1. monoclinic Ba<sub>2</sub>Zn<sub>3</sub>Al<sub>2</sub> (C2/m): r²SCAN average net Bader charge per Ba atom 1.05 e, average net Bader charge per Zn atom -0.72 e, average net Bader charge per Al atom 0.03 e
2. dittmarite-type NH4NiPO4·H2O: HSE06 calculated direct gap E<sub>g</sub>^dir 5.66 eV
3. CdInICl2 (P21/m): HSE06 calculated energy band gap 2.8 eV
4. orthorhombic Tb<sub>3</sub>Cu<sub>4</sub>Ge<sub>4</sub> (Immm): r²SCAN modulus of rigidity (G) 73.9 GPa, Young's modulus E 180 GPa, lateral contraction ratio ν 0.22, crystallographic density D<sub>x</sub> 8.80 g/cm³, bulk modulus under hydrostatic loading 108 GPa, A^U 0.11